Q: What does MEAM (force field) give for NiFe (R-3m)?
A: The unit cell volume (hexagonal axes) is 68.78 Å³ and the number of atoms in the cell is 6.

Q: What does r²SCAN+SOC give for Ti₂WZn (Fm-3m)?
A: The unit cell volume (16 atoms) is 248.7 Å³ and the volume per atom is 15.54 Å³.